compound & space group & method & result \\
\hline
GdMnGe2O7 & Cmme & r2SCAN+U & mean local plus induced spin moment per Gd atom 7 Bohr magnetons; mean local plus induced spin moment per Mn atom 4 Bohr magnetons \\
Zr4MnPd3 & P4/mmm & r2SCAN meta-GGA & mean local plus induced spin moment per Mn atom 2.35 Bohr magnetons \\